Simulation summary

NaAmW$_2$O$_8$ (I$\bar{4}$); r2SCAN; 6d-projected electron count per Am site in the occupied bands 1.1; mean energy of the filled americium 6d states measured from the valence band edge -4.91 eV; 5f-projected electron count per Am site in the occupied bands 6.2; mean energy of the filled americium 5f states measured from the valence band edge -0.45 eV; 5d-projected electron count per W site in the occupied bands 3.1; mean energy of the filled tungsten 5d states measured from the valence band edge -5.50 eV
Sc$_2$As (P$\bar{6}$2m); r2SCAN; average Bader volume of Sc 14.1 Å3; average Bader volume of As 31.6 Å3
Zn$_2$(TeO$_3$)F$_2$ (Pnma); r2SCAN; average on-site harmonic force constant for zinc 142 N/m; average on-site harmonic force constant for tellurium 494 N/m; average on-site harmonic force constant for oxygen 225 N/m; average on-site harmonic force constant for fluorine 82 N/m
amorphous 88.3ZnO-7.3Ga$_2$O$_3$-4.5In$_2$O$_3$ (mol%); r2SCAN+rVV10 (remark: a learned potential made the glass; this method failed its lab check; its conductivities tend to be low); κ$_{AF}$ at 600 K 0.840 W/(m·K)
FeCo$_2$Ir (P4/mmm); r2SCAN; modulus of the Fe atomic spin moment with SO coupling 3.16 μB; modulus of the Co atomic spin moment with SO coupling 2.10 μB; modulus of the Ir atomic spin moment with SO coupling 0.80 μB; net spin magnetisation including spin-orbit coupling 7.89 μB per formula unit
(001)-oriented LaPtGa surface (Pnma), Ga termination above Pt; r2SCAN; surface formation energy 1.27 J/m^2
LaNpO$_2$S (P3m1); r2SCAN; electron effective mass m* 0.82 m₀
SnO (P4/ncc); r2SCAN+rVV10; net magnetization 0.00 μB/atom
MgCd$_2$S$_3$ (Imm2), S vacancy (V$_{S}$), 4d site at (0, 0.16, 0.24); HSE06; (2+/0) thermodynamic transition level above the valence band edge 1.61 eV; (2+/0) thermodynamic transition level below the conduction band edge 1.17 eV
C$_{18}$H$_{13}$ClN$_2$O (P$\bar{1}$); r2SCAN+rVV10; closest H–N contact distance 1.01 Å; closest C–H contact distance 1.08 Å; closest C–N contact distance 1.16 Å; closest C–O contact distance 1.34 Å; shortest C–C distance 1.36 Å; closest C–Cl contact distance 1.74 Å
SrNiRuO$_6$ (C2), ruthenium-99 Mössbauer spectra; r2SCAN; Ru isomer shift relative to Ru metal 0.33 mm/s; eQV_zz(Ru) -0.73 mm/s; zz component of the Ru electric-field-gradient tensor in its principal axis system -9.45 ×10²¹ V/m²; electric field gradient asymmetry η at the ruthenium nucleus 0.21
amorphous Ga9Ge7Te84; r2SCAN+rVV10 (remark: a learned potential made the glass; this method failed its lab check; its conductivities tend to be low); κ$_{AF}$ at 600 K 0.132 W/(m·K)
C$_{12}$H$_{16}$N$_2$O$_4$S (C2); r2SCAN+rVV10; hull distance 148 meV/atom; cohesive energy 4.74 eV atom⁻¹; theoretical density 1.48 g cm⁻³
Ta3Mo4 (I4/mmm); PBEsol; cell volume per atom 16.2 A^3/atom
U2CoPtPb (Pmc21); PBEsol; cell volume per atom 19.7 A^3/atom
ordered CdGe$_{0.5}$Si$_{0.5}$P$_2$ (I$\bar{4}$), temperature: 600 K; r2SCAN; ω at 50% κ$_{ph}$ accumulation 34 cm-1; ω at 90% κ$_{ph}$ accumulation 74 cm-1
C$_4$H$_6$B$_{12}$Cs$_2$I$_{12}$N$_2$ (C2/m); r2SCAN+rVV10; dE_g/dP -3.1 meV/GPa; calculated band-gap deformation potential dE_g/d ln V 0.04 eV; calculated slope of the minimum direct gap vs. ln(V/V$_0$) 0.87 eV; bulk modulus (K) 14.1 GPa
BiAs$_2$SbSe$_2$Te$_4$ (Pm); rev-vdW-DF2 (remark: doubtful: the cells may differ in a second way, such as a distortion that only some of them made, so their differences needn't come from the stated change); ΔE$_{mix}$ vs. R3m Bi$_3$SbSe$_2$Te$_4$ and R3m As$_3$SbSe$_2$Te$_4$ 18.60 meV/atom
N (P42/mnm); r2SCAN+rVV10; average Bader volume of N 19.1 Å3
K$_3$NbO(AsO$_4$)$_2$ (Pnma); r2SCAN; zz component of the Nb electric-field-gradient tensor in its principal axis system 0.88 ×10²¹ V/m²; electric field gradient asymmetry η at the niobium nucleus 0.74; Nb quadrupolar coupling constant C$_Q$ (absolute value) 6.81 MHz; highest nuclear quadrupole resonance frequency of niobium 1.08 MHz
LaAc(AsO$_4$)$_2$ (I$\bar{4}$m2); r2SCAN; hull distance 37 meV/atom; cohesive energy 5.58 eV atom⁻¹; theoretical density 5.73 g cm⁻³; formation energy E$_f$ calculated with spin–orbit coupling (SOC) -2.589 eV atom⁻¹
BaTeF$_6$ (Fdd2); HSE06; calculated E$_g$^dir 7.15 eV; calculated band gap with SOC 6.91 eV; calculated minimum vertical band gap in the presence of SOC 6.91 eV
B2 SrS; r2SCAN; phonon free energy at 50 K 25 meV/atom; phonon free energy at 100 K 20 meV/atom; phonon free energy at 200 K -4 meV/atom; phonon free energy at 298 K -39 meV/atom; phonon free energy at 600 K -189 meV/atom; phonon free energy at 1000 K -449 meV/atom
RhAu$_8$ (I4/mmm), uniaxial [001] strain of +1.5%; PBEsol; cell volume per atom 16.6 A^3/atom